MgZnO<sub>2</sub> (magnesium zinc oxide) (space group P-3m1, #164) by r2SCAN -> conventional cell volume 114.2 Å³, number of atoms in the cell 12
Sc6Mn2Bi (space group Immm) by r2SCAN -> conventional cell volume (36 atoms) 801.7 Å³
barium magnesium niobate (space group P6<sub>3</sub>/mmc, #194) by r2SCAN -> cell volume V 427.5 Å³, number of atoms in the cell 30, volume per atom 14.25 Å³
Tl<sub>2</sub>LiIrCl<sub>6</sub> (thallium lithium iridium chloride) (space group I4/m, #87) by PET-MAD-S 1.6 (machine-learned potential) -> unit-cell volume 478.0 Å³, number of atoms in the cell 20, volume per atom 23.90 Å³
NbMo2 (space group I4/mmm) by PET-MAD-S 1.6 (machine-learned potential) -> unit cell volume 98.81 Å³, number of formula units Z 2
Cs<sub>2</sub>Li<sub>2</sub>PuO<sub>4</sub> (cesium lithium plutonium oxide) (space group C2/m, #12) by r2SCAN -> unit cell volume 297.0 Å³, number of atoms in the cell 18
Ge7Si (space group P3m1) by PET-OMat-S (machine-learned potential) -> conventional cell volume 187.3 Å³, number of formula units Z 1
TiNb2N3 (space group Cmcm) by PET-OMat-S (machine-learned potential) -> volume of the conventional unit cell (24 atoms) 252.6 Å³
cubic perovskite rubidium magnesium fluoride by r2SCAN -> cell volume 66.90 Å³, number of atoms in the cell 5, volume per atom 13.38 Å³
Sn2GeSi5 (space group Cmm2) by PET-OMAD-S (machine-learned potential) -> unit-cell volume (16 atoms) 376.4 Å³
Fe<sub>38</sub>O<sub>39</sub> (iron oxide) (space group P-1, #2) by r2SCAN+U -> unit cell volume 790.8 Å³, number of atoms in the cell 77, volume per atom 10.27 Å³
iron(III) antimonate (space group F222, #22) by PET-OMat-S (machine-learned potential) -> unit cell volume (24 atoms) 310.6 Å³